DFT results

Compound & Symmetry & Functional & Remark & Total spin moment [μB/formula unit] \\
\hline
Cu2PdMoTe4 & P-42m & r²SCAN & - & 0.00 \\
tetragonal LaBiOS$_2$ & - & optB86b-vdW & - & 0.00 \\
Yb(CO3)(OH) & P212121 & r²SCAN & - & 1.00 \\
monoclinic Co1 Cs1 K1 O3 & P2$_1$/m & r2SCANh & - & 0.00 \\
orthorhombic Cr1 Rh5 & Cmmm & LDA & - & 0.55 \\
MnZr3S8 & R-3m & r2SCAN+rVV10 & - & 0.00 \\
Ag2Se & Pbcm & r²SCAN & - & 0.00 \\
trigonal Fe6 Ga1 In3 Mn1 O18 Ti1 & P312 & r2SCAN+U & - & 5.00 \\
rhombohedral Ge1 H3 Na1 & R3m & r²SCAN & - & 0.00 \\
Fe3Ge & Fm-3m & MS2 & - & 6.18 \\
rhombohedral Ba3 N2 & R-3c & r2SCAN+rVV10 & - & 0.00 \\
orthorhombic Cu3 Mn3 Sn2 & Amm2 & AM05 & another spin order may be lower & 8.49 \\
monoclinic H12 Li5 Pt2 & C2 & r²SCAN & - & 0.00 \\
PrNiSn2 & Cmcm & r²SCAN & 4f moments left out & 0.00 \\
monoclinic Ir2 O1 S3 & P2/m & r2SCAN+rVV10 & the magnetic order is undecided & 0.20 \\
hexagonal Bi3 Co2 Rh1 & P6$_3$/mcm & r2SCAN+rVV10 & - & 2.67 \\